DFT results

Q: What does r2SCAN+rVV10 with HSE06 band edges give for a NbIr(101) contact on AgInSe₂(101) (remark: this method failed a lab check: a barrier's change between two metals on one substrate)?
A: The E_c − E_F at the interface is 0.00 eV and the E_F − E_v at the interface is 0.88 eV.

Q: What does r²SCAN give for MoHfSi in Pnma?
A: The shear modulus G is 113 GPa and the Young's modulus E is 285 GPa.

Task: estimate the r²SCAN result for CrTa₄ in I4/m.
Answer: ρ × λ (worst axis) 10.2 ×10⁻¹⁶ Ω m²

Task: estimate the r2SCAN+rVV10 result for YHSe in P-6m2.
Answer: crystallographic density D_x 5.67 g/cc, ΔE vs. competing phases -109 meV atom⁻¹ and crystal binding energy relative to isolated atoms 4.82 eV/atom